Calculated properties

Formula, Symmetry, System, Method, Remark, Result, experiment
MgAl2SiN4, I-42m, B on Si's site, r2SCAN with HSE06 band edges, further charges may be stable, number of unpaired electrons per defect of charge 0 1; number of unpaired electrons per defect of charge -1 0.00, -
tetragonal Nb5Ge3, -, +1% biaxial strain in the (100) plane, r²SCAN, -, c 12.15 Å; D_calc 8.314 g/cm^3; mean distance to the closest neighbouring atom 2.638 Å; shortest Ge–neighbor distance in the first coordination shell 2.547 Å; distance from Ge to its farthest first-shell neighbor 3.037 Å; (100) out-of-plane strain -0.595 %, "unstrained Nb5Ge3 (W5Si3 type, I4/mcm): a = 10.14, c = 5.15 Å, density 8.55 g/cm³ (X-ray density)"
NiCr5S8, P2/m, -, r²SCAN, -, G-modulus 51.3 GPa; elastic modulus 127 GPa; negative ratio of transverse to axial strain 0.24; D_calc 4.09 g/cm^3; modulus of hydrostatic compression 81.4 GPa; elastic anisotropy index Aᵁ 0.21, -
NiB, C2/c, "Cl-for-B substitution (Cl_B), 1 in 16", r²SCAN, -, D(E) averaged from about 0.4 eV below to about 0.4 eV above EF 0.391 states/eV per atom, -
MnSi on top of AlSb(110), -, -, r2SCAN with HSE06 band edges, this method failed a lab check: a barrier's change between two contacts on one III–V crystal; this method failed a lab check: a barrier's change between two nitrides or other such compounds on Si or Ge, n-SBH 0.89 eV; p-SBH 0.68 eV, -
Nb5W3 (110) surface, P4/mmm, 6.8 Å film, rev-vdW-DF2, doubtful: it includes the strain energy of another functional's geometry, surface energy σ 2.86 J/m², -
Cs2PbF8, C2/m, -, r²SCAN, -, 2p orbital population per F atom (occupied states) 5.4; occupied F 2p band center relative to the valence band maximum -1.25 eV, -
α-quartz SiO2, P3221, Sb-for-Si substitution (Sb_Si), r2SCAN with HSE06 band edges, -, (+/0) CTL above the VBM 3.46 eV; (+/0) CTL below the CBM 4.32 eV; (0/−) CTL above the VBM 4.24 eV; (0/−) CTL below the CBM 3.54 eV, -
Ta2V2C3, C2/m, -, r²SCAN, -, volume-normalised absorption cross-section of a small spherical particle in water over 400–700 nm 13 μm²/μm³; volume-normalised absorption cross-section of a small spherical particle in water over 700–1350 nm 5.3 μm²/μm³, -
GeSi2C2Sn, I-4m2, -, r²SCAN, -, minimum optical phonon frequency ω_min at the Γ point (imaginary modes negative) 128.3 cm-1, -
Sr4SbAsO, I4mm, at 600 K, r2SCAN+rVV10, -, κL ∥ a (within one 100 nm grain) 0.99 W/(m·K); b-axis κph within one 100 nm crystallite 0.99 W/(m·K); grain-interior phonon thermal conductivity parallel to c at 100 nm grain size 0.63 W/(m·K), -
Ba2Co2Ge2C, P-1, -, r²SCAN, -, ⟨q_Bader⟩(Ba) 1.25 e; ⟨q_Bader⟩(Co) -0.15 e; ⟨q_Bader⟩(Ge) -0.59 e; ⟨q_Bader⟩(C) -1.01 e, -